[r2SCAN] Mn₂Ge (P6₃/mmc): net magnetic moment = 0.00 μB per formula unit
[LDA] Fe₆AlGe₂ (P6̄2m) (remark: another spin order may be lower): net magnetic moment = 12.63 μB per formula unit
[HSE06] ScHO (F4̄3m): net magnetic moment = 0.00 μB per formula unit
[r²SCAN0] monoclinic dysprosium oxide (remark: 4f moments left out): net magnetic moment = 0.00 μB per formula unit
[optB86b-vdW] (Se₈IBr)(IBr) (P1): net magnetic moment = 0.00 μB per formula unit
[r2SCAN] Cu6Al5 (Cm): net magnetic moment = 0.00 μB per formula unit
[r²SCAN+U] FrMnF6 (Pbca) (remark: the magnetic order is undecided): net magnetic moment = 2.0 μB per formula unit
[PBEsol] GaAlO₃ (Pna2₁): net magnetic moment = 0.00 μB per formula unit
[WC] rhombohedral bismuth ferrite (remark: not the ground state): net magnetic moment = 4.01 μB per formula unit
[r2SCAN] FeCoNi (P3m1) (remark: another spin order may be lower): net magnetic moment = 5.23 μB per formula unit
[r2SCAN] CsCuFe2Se4 (Ccc2): net magnetic moment = 0.00 μB per formula unit
[r2SCAN] NaDyO₂ (R3̄m) (remark: other calculations of this phase find no net moment): net magnetic moment = 5.0 μB per formula unit
[r2SCAN] KLuO₂ (R3̄m): net magnetic moment = 0.00 μB per formula unit
[PBEsol] Sc3SnB (Pm-3m): net magnetic moment = 0.00 μB per formula unit
[PBEsol] Hf2GaN (P63/mmc): net magnetic moment = 0.00 μB per formula unit
[PBE] Nb₂W₂Al₁₁ (C2/m): net magnetic moment = 0.00 μB per formula unit
[r2SCAN] YSiB (I4₁md): net magnetic moment = 0.00 μB per formula unit
[r2SCAN] BaSrB₂O₅ (P4/nbm): net magnetic moment = 0.00 μB per formula unit
[r2SCAN] Ni4As5Se3 (R3): net magnetic moment = 0.00 μB per formula unit
[HSE06+D3] BaSrCuMgO2SeF (P4/nmm): net magnetic moment = 0.00 μB per formula unit
[PBE+U] TlNiFeF₆ (C2/c): net magnetic moment = 0.00 μB per formula unit
[r²SCAN+rVV10] Lu₂CdSe₄ (Imma): net magnetic moment = 0.00 μB per formula unit
[r2SCAN] Mn4Pd5Pt (C2/m): net magnetic moment = 0.00 μB per formula unit
[r²SCAN+rVV10] ScTiSbO₆ (P3̄1c): net magnetic moment = 0.00 μB per formula unit